Simulation summary

compound & symmetry & system & method & E(ε) − E(0) [meV per atom] & mean in-plane stress (negative in compression) [GPa] \\
\hline
LaSc3As4Se4 & Pm & +1.5% biaxial strain in the (010) plane & N12 & 3.439 & 1.983 \\
ScInSe$_{2}$ & P6$_{3}$/mmc, no. 194 & -2% biaxial strain in the (0001) plane & r²SCAN+rVV10 & 6.119 & -2.038 \\